DFT results

[r2SCAN] CsPbVO4 [P21/m]: unit cell volume = 293.0 Å³, number of formula units Z = 2, volume per atom = 20.93 Å³
[r2SCAN] Y3CF5 [P-62m]: unit-cell volume (9 atoms) = 129.8 Å³